Fe4Sr2Ba2O11 (Cmmm) by r²SCAN+U → conventional cell volume (38 atoms) 484.5 Å³
AuSr2Ge2Si (Fmmm) by r2SCAN → conventional cell volume 1176 Å³, number of formula units Z 8, volume per atom 24.50 Å³
Tl3AsSe3 (thallium arsenic selenide) (R3m) by PBEsol → conventional cell volume (hexagonal axes, 21 atoms) 583.7 Å³, volume per atom 27.80 Å³
CsZnPO4 (cesium zinc orthophosphate) (Pna21) by r2SCAN → conventional cell volume 470.1 Å³, number of atoms in the cell 28
rock-salt calcium monotelluride by LDA → conventional cell volume 239.3 Å³, number of atoms in the cell 8
Ru4Nb4CN3 (Amm2) by r²SCAN+rVV10 → conventional cell volume (Z = 2) 286.8 Å³
1T-tantalum disulphide by BEEF-vdW → conventional cell volume (Z = 1) 63.17 Å³
Ga3Ni12Co (P4/mmm) by PBEsol → conventional cell volume 173.4 Å³, number of atoms in the cell 16
VTeCl3OF4 (Cm) by r²SCAN+rVV10 → conventional cell volume (20 atoms) 364.2 Å³
WZrYbO6 (P4mm) by r2SCAN → conventional cell volume (Z = 1) 123.3 Å³
AgCuHgPbTe4 (I-4) by HSE06 → conventional cell volume 526.7 Å³, number of atoms in the cell 16
InPtV (F-43m) by PBE → conventional cell volume 231.8 Å³, number of atoms in the cell 12